DFT results

| Compound | Symmetry | Functional | Remark | Result |
|---|---|---|---|---|
| Cs₂Ta₄O₁₁ | P3m1, trigonal | r2SCAN | - | volume of the unit cell 254.0 Å³; number of atoms in the cell 17 |
| LiIr | P6̄m2, hexagonal | OFR2 | - | volume of the unit cell 26.40 Å³; number of formula units Z 1 |
| La2Fe3Sn5 | P2 | r2SCAN | - | volume of the unit cell (Z = 8) 1907 Å³; volume per atom 23.84 Å³ |
| LaCu₂Al₃ | P6/mmm, hexagonal | PET-OMat-S (machine-learned potential) | - | volume of the unit cell 106.9 Å³; number of atoms in the cell 6 |
| Fe₂PtPd | Pmmm, orthorhombic | PBEsol | - | volume of the unit cell 53.18 Å³; number of formula units Z 1 |
| Cu₂BiSbS₂Cl₄ | Amm2, orthorhombic | LDA | doubtful: it relaxed to a cell whose proportions differ from the given one's by over 8% | volume of the unit cell (20 atoms) 391.7 Å³ |
| alpha-quartz SiO2 | P3221 | LDA | - | volume of the unit cell (9 atoms) 105.8 Å³ |
| InGaO₃ II | - | HSE06 | - | volume of the unit cell 114.8 Å³; number of formula units Z 2 |
| Rb₄BeNb₂Te₈ | P1̄, triclinic | r2SCAN+rVV10 | - | volume of the unit cell 1165 Å³; number of atoms in the cell 30 |
| CsK₂AsO₄ | I4̄2m, tetragonal | PBEsol | - | volume of the unit cell (16 atoms) 320.6 Å³; volume per atom 20.03 Å³ |
| RbCdIrBr4Cl2 | C2 | MACE-MPA-0+D3(BJ) (machine-learned potential) | - | volume of the unit cell (Z = 2) 582.6 Å³ |
| Ga₃P₂As | P3m1, trigonal | PET-OMAD-S (machine-learned potential) | - | volume of the unit cell 125.6 Å³; number of atoms in the cell 6; volume per atom 20.94 Å³ |
| NaNb₂O₄(AsO₄) | P2₁/c, monoclinic | r2SCAN | - | volume of the unit cell (48 atoms) 624.5 Å³ |
| Be₄Si₃CN₈ | C2, monoclinic | SG4 | - | volume of the unit cell (Z = 2) 247.6 Å³ |
| SnBiSbSe₄ | I4̄m2, tetragonal | PBEsol | - | volume of the unit cell (14 atoms) 391.0 Å³ |
| UAsTe | P4/nmm, tetragonal | N12 | - | volume of the unit cell (6 atoms) 144.0 Å³ |
| Mn2V3GaS8 | R-3m | PBEsol | not the ground state | volume of the unit cell (hexagonal axes) 751.0 Å³; number of atoms in the cell 42 |
| BaMgZn12 | Fm-3c | r2SCAN | - | volume of the unit cell (Z = 8) 1863 Å³ |
| Sn₂As₅ | C2/m, monoclinic | r2SCAN | - | volume of the unit cell (Z = 4) 770.6 Å³; volume per atom 27.52 Å³ |
| NaSr4B3N6 | Im-3m | r2SCAN | - | volume of the unit cell (Z = 2) 427.8 Å³ |
| Ca₄GeSeS₄ | P2₁/m, monoclinic | r2SCAN+rVV10 | - | volume of the unit cell (Z = 2) 456.4 Å³ |
| TiN (titanium mononitride) | - | r2SCAN | - | volume of the unit cell 75.81 Å³; number of atoms in the cell 8 |
| Al₂B | P3̄m1, trigonal | optB86b-vdW | - | volume of the unit cell (6 atoms) 76.91 Å³; volume per atom 12.82 Å³ |
| Mg₃As₂ (trimagnesium diarsenide) | P4₂/nmc, tetragonal | r2SCAN+rVV10 | - | volume of the unit cell 941.2 Å³; number of atoms in the cell 40 |
| ZrTiW₂Si₂ | P4mm, tetragonal | PET-MAD-S 1.6 (machine-learned potential) | - | volume of the unit cell (6 atoms) 98.28 Å³ |
| In₂Ti₂Mo₂N₃ | R3̄m, rhombohedral | r2SCAN | - | volume of the unit cell (hexagonal axes, 27 atoms) 358.6 Å³ |
| Ti₅W₄Al₂B₄C₅ | P6₃/mmc, hexagonal | r2SCAN | - | volume of the unit cell 434.4 Å³; number of formula units Z 2 |
| Sr₃Ca₃Cd₂ | P4/mmm, tetragonal | r2SCAN | - | volume of the unit cell 637.1 Å³; number of formula units Z 2 |
| SnPb₁₂Si | R3m, rhombohedral | r2SCAN | - | volume of the unit cell (hexagonal axes) 1671 Å³; number of formula units Z 3 |
| CsSnF₃ (cesium trifluorostannate) | R3c, rhombohedral | SevenNet-0 (machine-learned potential) | - | volume of the unit cell (hexagonal axes) 717.2 Å³; number of atoms in the cell 30 |
| rock-salt InN | Fm-3m | LDA | - | volume of the unit cell 99.20 Å³; number of atoms in the cell 8 |
| BaCrO₂ | P4/mmm, tetragonal | PET-OMat-S (machine-learned potential) | - | volume of the unit cell 65.48 Å³; number of formula units Z 1 |